First-principles data

La₂ScFeO₆ (space group P6̄m2) by SevenNet-0 (machine-learned potential) -> unit cell volume 183.6 Å³, number of atoms in the cell 10, volume per atom 18.36 Å³
barium iron tantalate (Ba₂FeTaO₆) (space group Fm3̄m) by r²SCAN (remark: not the ground state) -> unit cell volume (Z = 4) 534.7 Å³
BiGaO₃ (space group R3c) by r2SCAN+rVV10 -> unit cell volume (hexagonal axes, 30 atoms) 358.2 Å³, volume per atom 11.94 Å³
ruthenium oxide (RuO₂) (space group P4₂/mnm) by PET-OMat-S (machine-learned potential) -> unit cell volume 63.69 Å³, number of formula units Z 2, volume per atom 10.62 Å³
Hg₃ZnS₂Te₂ (space group P3m1) by GGA-PBEsol -> unit cell volume (8 atoms) 226.1 Å³, volume per atom 28.27 Å³
Ca₂PaB₆C₆ (space group Pbam) by GGA-PBEsol -> unit cell volume 305.1 Å³, number of formula units Z 2
Ti₂IClBr₄ (space group Pm) by rev-vdW-DF2 -> unit cell volume 232.2 Å³, number of atoms in the cell 8
WSi (space group P-6m2) by GGA-PBEsol -> unit cell volume (Z = 1) 29.37 Å³
BaAu₂In (space group R3̄m) by PET-OMat-S (machine-learned potential) -> unit cell volume (hexagonal axes, 12 atoms) 343.6 Å³
Zr₂TaSn (space group Cmcm) by HISS -> unit cell volume 332.9 Å³, number of formula units Z 4, volume per atom 20.80 Å³
Ga₂PSb (space group P4̄m2) by GGA-PBEsol -> unit cell volume 96.29 Å³, number of atoms in the cell 4
Ti₂Zn₂Sn (space group Cmmm) by HSE06 -> unit cell volume (10 atoms) 166.1 Å³
VAl2 (space group Cmmm) by GGA-PBEsol -> unit cell volume (12 atoms) 171.5 Å³
Ca2NiC2 (space group P-3m1) by GGA-PBEsol -> unit cell volume 83.90 Å³, number of formula units Z 1
CaIn₂Sn (space group P4/mmm) by PET-OMAD-S (machine-learned potential) -> unit cell volume 100.4 Å³, number of atoms in the cell 4
Zr7B2N6 (space group P-3m1) by r²SCAN -> unit cell volume 175.8 Å³, number of atoms in the cell 15, volume per atom 11.72 Å³
Bi₃InSb₂Te₉ (space group Cm) by SevenNet-0+D3(BJ) (machine-learned potential) -> unit cell volume (Z = 2) 965.5 Å³
rock-salt BaO (space group Fm-3m) by LDA -> unit cell volume (8 atoms) 163.1 Å³
NaLi2As (space group Fm-3m) by PET-OMat-S (machine-learned potential) -> unit cell volume 266.3 Å³, number of atoms in the cell 16
Mn₂Fe₂CoNi₃ (space group P4mm) by GGA-PBEsol -> unit cell volume 83.67 Å³, number of atoms in the cell 8
Li₄MgCo₃O₈ (space group R3̄m) by r2SCAN+U -> unit cell volume (hexagonal axes, 48 atoms) 391.7 Å³, volume per atom 8.160 Å³
Pd₅CuSn₂ (space group Pbam) by GGA-PBEsol -> unit cell volume (Z = 2) 246.1 Å³
Ti₄TcMn (space group Pmmn) by r²SCAN -> unit cell volume (12 atoms) 190.3 Å³, volume per atom 15.86 Å³
Ba₄ZnScOsMoO₁₂ (space group P6₃mc) by r2SCAN+U+rVV10 -> unit cell volume 547.2 Å³, number of atoms in the cell 40